First-principles data

Pm2GeO5 (space group P21/c) | HSE06 hybrid DFT (remark: 4f levels left out) | computed lowest direct bandgap 5.67 eV
(001) V3B4 surface (space group Immm) | r2SCAN meta-GGA | workfunction 3.93 eV
LaPdCuSi2 (space group I-4m2) | r2SCAN meta-GGA | magnetic moment 0.00 Bohr magnetons per atom
MnFe3N4 (space group I-42m), double counting: following, bands: r2scan, kelvin: 600 | r2SCAN+DMFT at 600 K, paramagnetic | DMFT spectral gap in the paramagnetic state 0.0 eV
Ti4RhIr (space group P4/mmm) | r2SCAN meta-GGA | real dielectric function ε_1(633 nm) 7.8 | imaginary part of the dielectric function at 633 nm 34
CaWBO5 (space group C2/c) | r2SCAN+U | spacing between the uppermost valence band and the next one of like spin 0.00 eV
Ta4C3 (space group P63/mmc) | DFT (PBEsol) | average volume per atom 12.2 Å³ per atom
Y3IrO6 (space group R-3) | r2SCAN meta-GGA | distance between the nearest iridium and oxygen atoms 2.07 Å | distance between the nearest yttrium and oxygen atoms 2.21 Å
crystalline MoNi/ZrO2, with 2 O/nm² at the interface | r2SCAN meta-GGA (remark: a learned potential made the glass) | work function of the separated electrode 4.767 eV | unrelaxed W_sep 3.075 J m-2
Ag6TiF12 (space group R-3) | r2SCAN meta-GGA | mean force-constant self-term for Ag 96 N/m | mean force-constant self-term for Ti 418 N/m | mean force-constant self-term for F 78 N/m
Ba2Pt6InSi (space group C2/m) | r2SCAN meta-GGA | maximum ρλ over the transport axes 41.0 ×10⁻¹⁶ Ω m²
Sn7SiO16 (space group Immm) | r2SCAN meta-GGA | hydrogenic donor binding energy 22.3 meV | orbit radius of a donor electron in the hydrogenic model 24.4 Å | static dielectric constant for point-charge screening 13.2
K2Cr3Te6 (space group C2/m) | phonons alone in PBEsol, with the spins held in order, at 300 K | phonon-limited electrical resistivity at 300 K 72.72 uOhm cm
La2O2(CO3) (space group Cmcm) | r2SCAN meta-GGA | O 2p PDOS per atom integrated over occupied states 4.7 | O 2p-band center vs. VBM (occupied states) -2.21 eV
Sr2Pd6Sb3 (space group P-62m) | r2SCAN meta-GGA | average Sr Bader charge 1.42 e | average Pd Bader charge -0.45 e | average Sb Bader charge -0.04 e
PbZrO3 (space group Amm2) | DD-r2SCANH with spin-orbit coupling | minimum direct energy gap less the fundamental gap with the dielectric-dependent hybrid DD-r²SCANH 0.31 eV